Computed values

Q: What does r²SCAN give for a-Co50Fe25Si25 (at.%) (remark: a learned potential made the glass; some cells are partly ordered)?
A: The harmonic specific heat at 100 K is 0.237 J g⁻¹ K⁻¹, the harmonic specific heat at 150 K is 0.335 J g⁻¹ K⁻¹, the harmonic specific heat at 200 K is 0.390 J g⁻¹ K⁻¹, the harmonic specific heat at 250 K is 0.422 J g⁻¹ K⁻¹, the harmonic specific heat at 300 K is 0.442 J g⁻¹ K⁻¹ and the harmonic specific heat at 400 K is 0.463 J g⁻¹ K⁻¹.

Task: estimate the r2SCAN+rVV10 result for Ge2 In1 Te3 (space group Immm).
Answer: elastic tensor component C11 83.9 GPa, elastic tensor component C12 15.7 GPa, elastic tensor component C13 39.3 GPa, elastic tensor component C22 138 GPa, elastic tensor component C23 21.4 GPa and elastic tensor component C33 75.1 GPa